Calculated properties

FeCa₂O₃ (P-3m1) | optB88-vdW | total spin moment per formula unit: 4.00 μB
NiCo₄Fe₄Mn (P4mm) | vdW-DF2 (remark: another spin order may be lower) | total spin moment per formula unit: 15.19 μB
SrSiF₆ (R-3) | HSEsol | total spin moment per formula unit: 0.00 μB
PdPbKF₆ (Imma) | r2SCAN meta-GGA | total spin moment per formula unit: 0.00 μB
Ga₂AlMn₂ (Cmmm) | GGA-PBEsol (remark: another spin order may be lower) | total spin moment per formula unit: 4.97 μB
VMn₂O₅ (C2/c) | r2SCAN+U | total spin moment per formula unit: 0.00 μB
PbPdO2 (I4/mmm) | r2SCAN meta-GGA | total spin moment per formula unit: 0.00 μB
Ir7Co (Fm-3m) | WC | total spin moment per formula unit: 0.00 μB
CaGe₅P₆Se₁₈ (P1) | r2SCAN+rVV10 | total spin moment per formula unit: 0.00 μB
MoGa₃Te₅ (P312) | r2SCAN+rVV10 | total spin moment per formula unit: 0.00 μB
SnKCsClF₃ (C2/m) | r2SCAN+rVV10 | total spin moment per formula unit: 0.00 μB
LiGeO₂F (C2/m) | r2SCAN+rVV10 | total spin moment per formula unit: 0.00 μB
Gd₄N₂Se₃ (C2/m) | r2SCAN meta-GGA | total spin moment per formula unit: 0.00 μB
Mn2RuSbO6 (P1) | r2SCAN+U (remark: the magnetic order is undecided) | total spin moment per formula unit: 0.00 μB
AgCs₃I₄ (I-43m) | HSEsol | total spin moment per formula unit: 0.00 μB
PbSiC₂ (I-42d) | r2SCAN meta-GGA | total spin moment per formula unit: 0.00 μB
Al₃KCs₂F₁₂ (R-3m) | r2SCAN meta-GGA | total spin moment per formula unit: 0.00 μB
MgCl₂O₈ (P2₁/c) | r2SCAN+rVV10 | total spin moment per formula unit: 0.00 μB
YTlS₂ (R-3m) | GGA-PBE | total spin moment per formula unit: 0.00 μB
V₂ZrHfO₈ (C222) | GGA-PBE (remark: another spin order may be lower) | total spin moment per formula unit: 2.00 μB
SrBiCuS3 (Cmcm) | r2SCAN meta-GGA | total spin moment per formula unit: 0.00 μB
Zn₂HfMg (Cmcm) | r2SCAN meta-GGA | total spin moment per formula unit: 0.00 μB
TiBe16Ge7Si8P32 (I-4) | r2SCANh | total spin moment per formula unit: 0.00 μB
Cs2LaNp3O12 (R-3m) | r2SCAN meta-GGA | total spin moment per formula unit: 0.61 μB
Ir₂KSi₂ (I4/mmm) | r2SCAN meta-GGA | total spin moment per formula unit: 0.00 μB
Ir₃Y (Pm-3m) | GGA-PBE | total spin moment per formula unit: 0.00 μB
Ni₅Sb₄O₁₅ (P-3) | HSE06 hybrid DFT | total spin moment per formula unit: 0.00 μB
Au₂Hf (I4/mmm) | HSE06 hybrid DFT | total spin moment per formula unit: 0.00 μB
RbBr₅ (I4/mmm) | r2SCAN+rVV10 | total spin moment per formula unit: 0.00 μB
Co₃Cr₅ (Cmmm) | DFT-LDA (remark: another spin order may be lower) | total spin moment per formula unit: 1.06 μB
Sn₂GeAs₄ (P3m1) | r2SCAN+rVV10 | total spin moment per formula unit: 0.00 μB
CdAu₂Nb₅ (P4/mmm) | r2SCAN meta-GGA | total spin moment per formula unit: 0.00 μB